Calculated properties

Within r2SCAN with spin–orbit coupling, monoclinic Rb$_{3}$KIn$_{2}$Br$_{6}$ (space group No. 12) is found to have a VB spin splitting of 0.00 meV, a k-linear spin-splitting coefficient of the valence band of 0.00 eV Å, a conduction-band spin splitting Δ$_{c}$ of 0.00 meV and a spin-splitting parameter α of the conduction band of 0.00 eV Å. Within rev-vdW-DF2, MnPt3O8 (space group R-3m) is found to have a formation energy from the elements of -0.87 eV per atom. tetragonal Cu$_{15}$InAl$_{4}$ (space group No. 123) was studied in r²SCAN, where its Cu–Al nearest-neighbor distance equals 2.56 angstrom, its Cu–Cu nearest-neighbor distance equals 2.56 angstrom and its Cu–In nearest-neighbor distance equals 2.61 angstrom. Within r²SCAN, Ba4SbICl4 (space group Cm) (+0.5% uniaxial strain along [010]) is found to have a static dielectric constant κ of 9.3. monoclinic NaTlBi (space group No. 12) was studied in r2SCAN+rVV10, where its modulus of elasticity in shear equals 7 GPa and its E-modulus equals 19 GPa. tetragonal ScCrPd$_{14}$ (space group No. 123) was studied in r²SCAN, where its principal component of the electric field gradient at the scandium site equals -0.46 ×10²¹ V/m², its EFG asymmetry parameter η at the Sc site equals 0.00, its Sc quadrupolar coupling magnitude equals 2.47 MHz, its highest NQR transition frequency for Sc equals 0.529 MHz, its principal component of the electric field gradient at the chromium site equals 1.22 ×10²¹ V/m² and its EFG asymmetry parameter η at the Cr site equals 0.00. Mg3Ni2Pd (space group P4/mmm) was studied in r²SCAN, where its 3d orbital population per Ni atom (occupied states) equals 9.1, its normalized first moment of the occupied Ni 3d projected density of states about E$_{F}$ equals -1.73 eV, its 4d orbital population per Pd atom (occupied states) equals 9.6 and its normalized first moment of the occupied Pd 4d projected density of states about E$_{F}$ equals -3.36 eV. K2SrCd2Se4 (space group C2/m) was studied in r2SCAN+rVV10 shifted to the HSE06 gap, where its index of refraction along b at a wavelength of 589 nm equals 2.38, its refractive index at 589 nm nearly normal to the bc plane equals 2.39 and its 589 nm refractive index for polarization 9° off the c-axis equals 2.41. When NaBrO3 (P213) is measured, the optical gap is 4.85 eV (single crystal, fundamental absorption, indirect transitions, optical absorption). Within r2SCAN with spin–orbit coupling, NaBrO3 (space group #198) is found to have a r2SCAN band gap with spin-orbit coupling of 5.13 eV. the hcp Er(0001)/orthorhombic BaAg$_{2}$(112) interface was studied in r2SCAN+rVV10, where its work per unit area to separate the interface into two free surfaces equals 1.86 J/m2, its d$_{min}$ (film–substrate) equals 2.89 angstrom and its contact potential difference equals 0.55 eV. Within rVV10, AsS2 (space group C2) is found to have a unit cell dimension a of 14.70 angstrom, a lattice parameter b of 4.087 angstrom, a unit cell dimension c of 11.41 angstrom, a D$_{calc}$ of 3.252 g cm⁻³, an average distance from each atom to its closest neighbor of 2.231 angstrom and a β (conventional cell) of 124.1 degrees. monoclinic (NH$_{4}$)$_{2}$C$_{8}$O$_{4}$F$_{4}$ (space group No. 12) was studied in r2SCAN+rVV10, where its energy spacing of the two uppermost valence bands equals 0.03 eV. cubic Ta$_{2}$MoOs (space group No. 225) was studied in r²SCAN, where its average volume per atom equals 16.2 Å³/atom. In the lab, InAs (F-43m) shows a = 6.06 Å (unstrained). InAs was studied in r2SCANh, where its unit cell dimension a equals 6.091 angstrom. Within r²SCAN, YZrAu4 (space group P4/mmm) is found to have a lightness in the CIE L*a*b* color space of 76, an a* coordinate in CIELAB color space of 1, a b* value of 1 and a CIELAB chroma C* of 2. rhombohedral Zr$_{2}$CI$_{2}$ (space group No. 166) was studied in rev-vdW-DF2, where its ionisation energy of a free-standing layer equals 3.92 eV, its total magnetic moment per area of an isolated single layer equals 0 μB per nm², its calculated band gap shift of the free-standing single layer relative to the bulk equals 0.00 eV and its vacuum level offset ΔE$_{vac}$ between the two sides of an isolated layer equals 0.00 eV.